Calculated properties

Within SevenNet-0 (machine-learned potential), Li6TaNb2O6 (P-31m) is found to have a conventional cell volume of 139.5 Å³ and a number of atoms in the cell of 15.
SrZnSi (P63/mmc) was studied in HSE06, where its volume of the unit cell equals 144.7 Å³ and its number of formula units Z equals 2.
Within GFN1-xTB (tight binding), tsumoite (BiTe) is found to have a volume of the unit cell of 371.2 Å³ and a number of formula units Z of 6.
A15 Nb3Al was studied in LDA, where its unit cell volume equals 133.7 Å³, its number of atoms in the cell equals 8 and its volume per atom equals 16.71 Å³.
HoZrCo4 (F-43m, cubic) was studied in r²SCAN, where its unit cell volume equals 345.4 Å³ and its number of formula units Z equals 4.
C5H5NO3S (P21/c, monoclinic) was studied in r2SCAN+D3(BJ), where its cell volume (60 atoms) equals 570.5 Å³ and its volume per atom equals 9.508 Å³.
Zn2PCl (P3m1) was studied in r²SCAN, where its volume of the unit cell (Z = 1) equals 89.94 Å³.
Pt7Te (Fm-3m, cubic) was studied in PET-MAD-S 1.6 (machine-learned potential), where its unit cell volume equals 514.4 Å³, its number of formula units Z equals 4 and its volume per atom equals 16.07 Å³.
Within r²SCAN, Pd (Fm-3m, cubic) is found to have a conventional cell volume of 59.71 Å³ and a number of atoms in the cell of 4.
Within r2SCAN+rVV10, KMgBe3N3 (P-31m, trigonal) is found to have a unit-cell volume of 174.9 Å³, a number of formula units Z of 2 and a volume per atom of 10.93 Å³.
SrIr2B2 (Fddd) was studied in PBEsol, where its cell volume V (Z = 8) equals 604.8 Å³.
Sc2MoAl3 (R-3m, rhombohedral) was studied in PBEsol, where its cell volume V (hexagonal axes, 18 atoms) equals 319.3 Å³.
CaZnPtGe2 (I-4m2) was studied in r2SCAN+SOC, where its unit-cell volume equals 185.3 Å³ and its number of atoms in the cell equals 10.
ordered Cd0.4Zn0.6S0.8Te0.2 (R3m, rhombohedral) was studied in PBEsol, where its unit cell volume (hexagonal axes) equals 687.7 Å³ and its number of atoms in the cell equals 30.
cubic Laves phase ZrCr2 was studied in HSEsol, where its conventional cell volume (Z = 8) equals 344.3 Å³.
Within PET-MAD-S 1.6 (machine-learned potential), ordered Al0.5Ga0.5P (P3m1, trigonal) is found to have a volume of the conventional unit cell of 163.4 Å³, a number of atoms in the cell of 8 and a volume per atom of 20.42 Å³.